{"compound": "Ba2Ag3ZnBi4", "space_group": "P-4m2", "method": "r²SCAN+rVV10", "nearest neighbours (Ag–Bi) [Å]": 2.79, "nearest neighbours (Zn–Bi) [Å]": 2.89, "nearest neighbours (Ba–Bi) [Å]": 3.74}
{"compound": "Ba₂Bi₂S₅", "space_group": "C2/m", "method": "r²SCAN+rVV10 shifted to the HSE06 gap", "calculated onset above band gap [eV]": 0.17, "onset of direct absorption at 10 per μm [eV]": 2.28, "direct absorption at 589 nm [per μm]": 0.36, "efficiency of an ideal solar cell 0.5 μm thick by direct absorption [%]": 18.3}
{"compound": "Ba₂RhTeO₆", "space_group": "R3̄m", "method": "hybrid DFT (HSE06)", "calculated band gap [eV]": 1.47}
{"compound": "SrAlTaO₅", "space_group": "C2/c", "method": "DFT (r2SCAN)", "rms displacement along one axis at 0 K (Sr) [Å]": 0.043, "rms displacement along one axis at 0 K (Al) [Å]": 0.042, "rms displacement along one axis at 0 K (Ta) [Å]": 0.027, "rms displacement along one axis at 0 K (O) [Å]": 0.056}